DFT results

Task: estimate the r2SCAN result for PdSmKO3 [C2/m].
Answer: bulk modulus divided by modulus of rigidity 1.79, speed of sound (longitudinal) 4.89 km/s, vt 2.77 km/s, mean acoustic wave velocity 3.08 km/s, T_Debye 370 K and glass limit of κ_lat 0.94 W/m-K